Simulation summary

## tetragonal As1 O5 V1 (P4/nmm), on the lattice of VPO5
TASK results
median of the optical transition energies: 7.554 eV

## largely disordered HfNi on a-ZrO2, with 7 O/nm² at the interface
DFT-r2SCAN results
remark: a learned potential made the glass; this method failed its lab check
effective work function: 3.672 eV